Simulation summary

With r²SCAN+rVV10, we obtain for BaMgBiSb in I4/mmm an imaginary part of the dielectric constant due to interband transitions at 0.5 eV of 6.5, an imaginary part of the dielectric constant due to interband transitions at 0.75 eV of 5.0, an imaginary part of the dielectric constant due to interband transitions at 1 eV of 2.4, an imaginary part of the dielectric constant due to interband transitions at 1.25 eV of 1.8, an imaginary part of the dielectric constant due to interband transitions at 1.5 eV of 1.6 and an imaginary part of the dielectric constant due to interband transitions at 2 eV of 2.6.
Calculations on AgAuIn₂ in P4/mmm (pressurized to 10 GPa) with hybrid DFT (HSE06) yield a D(E) averaged from about 0.2 eV below to about 0.2 eV above EF of 0.232 states/eV per atom.
With DFT (r2SCAN), we obtain for Zr₂P in Pnma a 4d orbital population per Zr atom (occupied states) of 3.2, a barycentre of the filled part of the Zr 4d band referenced to the Fermi energy of -1.74 eV, a 3p orbital population per P atom (occupied states) of 3.7 and a barycentre of the filled part of the P 3p band referenced to the Fermi energy of -3.85 eV.
With DFT (r2SCAN), we obtain for GdNiIn₂ in Cmcm a V/N of 20.9 Å^3/atom.
With SCAN0, we obtain for Y₂Se₃ in C2/m (+1.5% (001) biaxial strain) a calculated E_gap of 3.04 eV.
Calculations on the (12-32) face of Ta₉Ir₂Cu in P-3c1 with DFT (r2SCAN) yield an E_vac − EF of 4.08 eV.
With DFT (r2SCAN), we obtain for CaBeTeO5 in C2/c an average Bader volume per Ca atom of 11.8 Å^3, an average Bader volume per Be atom of 1.5 Å^3, an average Bader volume per Te atom of 8.2 Å^3 and an average Bader volume per O atom of 13.9 Å^3.
With PET-OMat-S (machine-learned potential), we obtain for Ti₂Ta₂NbWCo₂ in P-4m2 (m/n superlattice, m = 1, n = 1) a V/N of 15.4 Å^3/atom.
Calculations on Li2PdCuH6 in Fm-3m (spin-orbit: if heavy) with r²SCAN with the coupling to phonons yield a Sommerfeld coefficient γ (r2SCAN, SOC-corrected where applicable) of 5.55 mJ/(mol K²).
With DFT (r2SCAN), we obtain for Mg₂SbN in R-3m a N(EF) of 0.10 per eV per atom.
Calculations on free carriers (electrons) in LaGaO₃ in Pm-3m with HSE06 with spin–orbit coupling yield a Seebeck coefficient (1e+18 cm⁻³ doping, 600 K) of -550 μV/K, a Seebeck coefficient (1e+19 cm⁻³ doping, 600 K) of -354 μV/K, a Seebeck coefficient (1e+20 cm⁻³ doping, 600 K) of -169 μV/K and a Seebeck coefficient (1e+21 cm⁻³ doping, 600 K) of -40 μV/K.
Calculations on a ScNi₂/c-BN(001) Schottky contact with DFT (r2SCAN) yield an interfacial energy σ of 2.70 J/m².
Calculations on LuNi₂SiH in Cmcm with DFT (r2SCAN) yield a real relative permittivity (n² − k²) at 633 nm of 3.3 and an imaginary part of the dielectric function at 633 nm of 15.
With r²SCAN with spin–orbit coupling, we obtain for Ca₄Se₃Cl₂ in C2/m a spin splitting of the valence band of 0.00 meV, a linear spin-splitting coefficient for holes of 0.00 eV Å, a magnitude of the conduction-band spin splitting of 0.00 meV and a k-linear conduction-band spin-splitting coefficient of 0.00 eV Å.
Calculations on CsAgPSe3 in P21/c with r²SCAN+rVV10 yield a K/μ of 2.50, a longitudinal speed of sound of 2.50 km s⁻¹, a transverse elastic wave velocity vt of 1.28 km s⁻¹, a vm of 1.43 km s⁻¹, a Debye temp. of 138 K and a minimum lattice thermal conductivity of 0.29 W/m·K.
With DFT (r2SCAN), we obtain for Y3Cu2In3 in P-62m an indium electric field gradient (Vzz) of -9.83 ×10²¹ V/m², an indium electric field gradient (EFG) asymmetry parameter of 0.09, a modulus of the indium nuclear quadrupole coupling e²Qq/h of 183 MHz and a highest NQR transition frequency for In of 30.6 MHz.
With hybrid DFT (HSE06), we obtain for MgZnTi2O6 in C2/c a calculated smallest direct band-gap energy Eg,dir of 5.16 eV and a bandgap calculated with spin–orbit coupling (SOC) of 5.06 eV.
Calculations on ordered ScMg₀.₂₅Zn₀.₇₅ in R-3m with DFT (r2SCAN) yield a formation energy of -0.31 eV atom⁻¹.
Calculations on Ra₂AuInO₄ in P4/mmm (+1.5% biaxial strain parallel to (110), zero out-of-plane strain) with PET-MAD-S 1.6 (machine-learned potential) yield a frequency of the lowest Γ-point optical mode (negative values denote imaginary frequencies) of 35.51 cm-1.
With r²SCAN+rVV10, we obtain for CsSrHgI₅ in C2/c a cesium electric field gradient (Vzz) of 5.33 ×10²¹ V/m², a cesium electric field gradient (EFG) asymmetry parameter of 0.13, a modulus of the cesium nuclear quadrupole coupling e²Qq/h of 0.442 MHz, a highest NQR transition frequency for Cs of 0.095 MHz, a strontium electric field gradient (Vzz) of -4.98 ×10²¹ V/m² and a strontium electric field gradient (EFG) asymmetry parameter of 0.18.
Calculations on CaYBiSe₄ in P2/m with r²SCAN+rVV10 yield an E_hull of 26 meV atom⁻¹, a cohesion energy of 4.43 eV atom⁻¹, a crystallographic density Dx of 5.47 g/cm^3 and a formation energy with SOC of -1.537 eV atom⁻¹.
Calculations on tetragonal Zn₃P₂(001) on a β-YSF(10-10) substrate, lattice match 2 with r²SCAN+rVV10 with HSE06 band edges yield a barrier height for holes going from the film to the substrate of 2.17 eV and a barrier height for electrons going from the substrate to the film of -0.188 eV.
Calculations on Cu₂SF in Imma with DFT (r2SCAN) yield a 3d orbital population per Cu atom (occupied states) of 9.6, a barycentre of the filled part of the Cu 3d band referenced to the Fermi energy of -2.20 eV, a 3p orbital population per S atom (occupied states) of 4.8, a barycentre of the filled part of the S 3p band referenced to the Fermi energy of -4.43 eV, a 2p orbital population per F atom (occupied states) of 5.7 and a barycentre of the filled part of the F 2p band referenced to the Fermi energy of -5.02 eV.
With DFT (r2SCAN), we obtain for Sr₄Zn₃F₁₄ in P-62m a mean Bader charge on strontium atoms of 1.73 e, a mean Bader charge on zinc atoms of 1.51 e and a mean Bader charge on fluorine atoms of -0.82 e.